[r2SCAN+U] α-LiVO(PO4): highest spin moment in any atom-centred sphere = 0.74 μB
[r2SCAN+rVV10 shifted to the HSE06 gap] FrNbS4 (C2/c): computed absorption threshold measured from the band-gap energy = 0.07 eV, absorption threshold for vertical transitions at α = 10 μm⁻¹ = 2.07 eV, α at 589 nm (direct transitions only) = 12 per μm, ideal solar cell efficiency η (thickness L = 0.5 μm, direct absorption) = 27.0 %